Computed values

AsCsCu in C2/m, No. 12 by r²SCAN+rVV10 → energy above hull 37 meV/atom, cohesive energy 3.03 eV/atom, states at Fermi level 0.61 per eV per atom, unenhanced Sommerfeld coefficient 4.29 mJ/(mol K²), density 4.95 g/cm³
Co₃CuTa₂ in R3̄m, No. 166 by PBEsol+DMFT → electronic heat capacity coefficient γ 14.130 mJ/(mol K²)
zinc gallium sulfide (ZnGa₂S₄) in P4̄2m, No. 111 by r²SCAN → vibrational entropy (50 K) 18.2 J/(mol K), vibrational entropy (100 K) 58.8 J/(mol K), vibrational entropy (200 K) 136.5 J/(mol K), vibrational entropy (298 K) 195.3 J/(mol K), vibrational entropy (600 K) 309.4 J/(mol K), vibrational entropy (1000 K) 396.9 J/(mol K)
MgO₁₅V₆ in Cm, No. 8 by r²SCAN → energy above hull 50 meV/atom, cohesive energy 5.85 eV/atom, states at Fermi level 0.11 per eV per atom, unenhanced Sommerfeld coefficient 5.7 mJ/(mol K²), density 3.68 g/cm³
ordered Sn₀.₅Ge₀.₅Se in Pmc2₁, No. 26 by r²SCAN+rVV10 → isochoric heat capacity (50 K) 23.0 J/(mol K), isochoric heat capacity (100 K) 38.4 J/(mol K), isochoric heat capacity (200 K) 46.4 J/(mol K), isochoric heat capacity (298 K) 48.2 J/(mol K), isochoric heat capacity (600 K) 49.4 J/(mol K), isochoric heat capacity (1000 K) 49.8 J/(mol K)
Gd₂O₆W in P2/c, No. 13 by r²SCAN → vibrational entropy (50 K) 14.4 J/(mol K), vibrational entropy (100 K) 50.4 J/(mol K), vibrational entropy (200 K) 124.2 J/(mol K), vibrational entropy (298 K) 187.2 J/(mol K), vibrational entropy (600 K) 322.2 J/(mol K), vibrational entropy (1000 K) 432.0 J/(mol K)
CoMnSnZr in F4̄3m, No. 216 by PBEsol+DMFT → electronic heat capacity coefficient γ 4.312 mJ/(mol K²)
Hf3NbIn2 in Cmmm by r²SCAN → energy above hull 0.0 meV/atom, cohesive energy 5.27 eV/atom, states at Fermi level 0.69 per eV per atom, unenhanced Sommerfeld coefficient 9.72 mJ/(mol K²), density 11.36 g/cm³, formation energy with spin-orbit coupling -0.219 eV/atom
GaNi₂Y in R3̄m, No. 166, (112̄0) facet, 12.3 Å thick layer by PBEsol+DMFT → electronic heat capacity coefficient γ 7.472 mJ/(mol K²)
Co₃MnTa₂ in R3̄m, No. 166 by r²SCAN → energy above hull 135 meV/atom, cohesive energy 5.68 eV/atom, states at Fermi level 1.07 per eV per atom, unenhanced Sommerfeld coefficient 15.12 mJ/(mol K²), density 12.78 g/cm³, formation energy with spin-orbit coupling -0.129 eV/atom
MnPO4 in Pnma by r²SCAN+U → isochoric heat capacity (50 K) 10.2 J/(mol K), isochoric heat capacity (100 K) 34.8 J/(mol K), isochoric heat capacity (200 K) 73.2 J/(mol K), isochoric heat capacity (298 K) 96.6 J/(mol K), isochoric heat capacity (600 K) 129.6 J/(mol K), isochoric heat capacity (1000 K) 141.6 J/(mol K)
BaCaCo5Ge4 in Cm by PBEsol+DMFT → electronic heat capacity coefficient γ 26.74 mJ/(mol K²)